Simulation summary

ZnAl2Si2 (space group Cmcm)
functional: r2SCAN meta-GGA
volume of the conventional unit cell (80 atoms): 1414 Å³

NbRu (space group P4/mmm)
functional: r2SCAN meta-GGA
unit cell volume (2 atoms): 31.54 Å³

bytízite (Cu3SbSe3)
functional: rev-vdW-DF2
unit cell volume (Z = 4): 577.9 Å³

NaSr4SnSe4 (space group I-4)
functional: r2SCANh
unit cell volume (Z = 16): 4939 Å³

β-magnesium pyrophosphate (space group C2/m)
functional: MACE-MPA-0 (machine-learned potential)
unit cell volume (22 atoms): 242.0 Å³

VPd2Au (space group P4/mmm)
functional: DFT-LDA
unit cell volume (Z = 1): 57.67 Å³

Pb2Bi2Te5 (space group P-3m1)
functional: r2SCAN+rVV10
unit cell volume (9 atoms): 317.0 Å³

Li2PdIn (space group F-43m)
functional: r2SCAN meta-GGA
cell volume: 258.3 Å³
number of atoms in the cell: 16
volume per atom: 16.14 Å³

rocksalt titanium carbide (space group Fm-3m)
functional: SevenNet-0 (machine-learned potential)
conventional cell volume (Z = 4): 81.48 Å³
volume per atom: 10.18 Å³

Ti6Sb2O (space group C2/m)
functional: HSE06 hybrid DFT
volume of the conventional unit cell (18 atoms): 291.4 Å³

LaRh (space group Cmcm)
functional: r2SCAN+rVV10
unit cell volume (8 atoms): 185.5 Å³
volume per atom: 23.19 Å³

Ta3NbCo2Si4 (space group C2)
functional: GGA-PBEsol
remark: doubtful: it relaxed to a cell whose proportions differ from the given one's by over 8%
unit cell volume: 275.2 Å³
number of formula units Z: 2